Simulation summary

Calculations on Mn4FeCo3 (Immm) with r2SCAN yield an average atomic basin volume of manganese from Bader analysis of 11.7 Å3, an average atomic basin volume of iron from Bader analysis of 11.4 Å3 and an average atomic basin volume of cobalt from Bader analysis of 12.8 Å3.

With r2SCAN, we obtain for Ba3Pd7Au2 (R-3m) an average atomic basin volume of barium from Bader analysis of 23.6 Å3, an average atomic basin volume of palladium from Bader analysis of 19.9 Å3 and an average atomic basin volume of gold from Bader analysis of 20.8 Å3.

Calculations on LaAgSn (P-6m2) with r2SCAN yield an average atomic basin volume of lanthanum from Bader analysis of 24.2 Å3, an average atomic basin volume of silver from Bader analysis of 25.6 Å3 and an average atomic basin volume of tin from Bader analysis of 30.6 Å3.

Calculations on ordered Cu4Se0.5S2.5 (F-43m) with r2SCAN yield an average atomic basin volume of copper from Bader analysis of 13.1 Å3, an average atomic basin volume of selenium from Bader analysis of 27.4 Å3 and an average atomic basin volume of sulfur from Bader analysis of 20.0 Å3.

Calculations on Ba2Au2Bi3 (C2/m) with r2SCAN+rVV10 yield an average atomic basin volume of barium from Bader analysis of 27.7 Å3, an average atomic basin volume of gold from Bader analysis of 29.5 Å3 and an average atomic basin volume of bismuth from Bader analysis of 33.1 Å3.

With r2SCAN, we obtain for HfCu2Ag (Fm-3m) an average atomic basin volume of hafnium from Bader analysis of 13.7 Å3, an average atomic basin volume of copper from Bader analysis of 14.5 Å3 and an average atomic basin volume of silver from Bader analysis of 17.8 Å3.

With r2SCAN+rVV10, we obtain for Rb2Mg3SnAs4 (Cm) an average atomic basin volume of rubidium from Bader analysis of 29.2 Å3, an average atomic basin volume of magnesium from Bader analysis of 7.2 Å3, an average atomic basin volume of tin from Bader analysis of 25.7 Å3 and an average atomic basin volume of arsenic from Bader analysis of 44.1 Å3.

Calculations on BaLaCoTaO6 (Cm) with r2SCAN+U yield an average atomic basin volume of barium from Bader analysis of 20.7 Å3, an average atomic basin volume of lanthanum from Bader analysis of 18.5 Å3, an average atomic basin volume of cobalt from Bader analysis of 9.1 Å3, an average atomic basin volume of tantalum from Bader analysis of 8.8 Å3 and an average atomic basin volume of oxygen from Bader analysis of 12.6 Å3.

With r2SCAN, we obtain for CoIn (P6/mmm) an average atomic basin volume of cobalt from Bader analysis of 14.0 Å3 and an average atomic basin volume of indium from Bader analysis of 21.5 Å3.

Calculations on Y2RhIrAl4 (Amm2) with r2SCAN yield an average atomic basin volume of yttrium from Bader analysis of 15.9 Å3, an average atomic basin volume of rhodium from Bader analysis of 33.2 Å3, an average atomic basin volume of iridium from Bader analysis of 37.1 Å3 and an average atomic basin volume of aluminum from Bader analysis of 12.4 Å3.

With r2SCAN+rVV10, we obtain for Rb2Mn2US6 (C2/m) an average atomic basin volume of rubidium from Bader analysis of 27.4 Å3, an average atomic basin volume of manganese from Bader analysis of 10.9 Å3, an average atomic basin volume of uranium from Bader analysis of 18.2 Å3 and an average atomic basin volume of sulfur from Bader analysis of 29.3 Å3.

Calculations on cubic trihafnium tetranitride with r2SCAN yield an average atomic basin volume of hafnium from Bader analysis of 10.0 Å3 and an average atomic basin volume of nitrogen from Bader analysis of 11.4 Å3.